First-principles data

## CrIn3F6 [R-3, #148]
r2SCAN+U results
remark: the magnetic order is undecided
maximum atomic magnetic moment μ_max: 2.44 μB
magnetization: 0.21 T
energy of the lowest non-ferromagnetic order relative to the ferromagnetic state: 0.0 meV per magnetic atom

## Ag8Ru8O27 [R3m]
r²SCAN results
maximum atomic magnetic moment μ_max: 1.28 μB
magnetization: 0.27 T
abs(P(E_F)): 85 %
energy of the lowest non-ferromagnetic order relative to the ferromagnetic state: -17 meV per magnetic atom

## HfMnO3 [R3c, #161]
r2SCAN+U results
maximum atomic magnetic moment μ_max: 4.17 μB
magnetization: 0.00 T
energy of the lowest non-ferromagnetic order relative to the ferromagnetic state: -24 meV per magnetic atom

## Ni3Fe3LiSiP3 [P-6m2, #187]
r²SCAN results
maximum atomic magnetic moment μ_max: 2.26 μB
magnetization: 0.00 T
abs(P(E_F)): 0.00 %
energy of the lowest non-ferromagnetic order relative to the ferromagnetic state: -44 meV per magnetic atom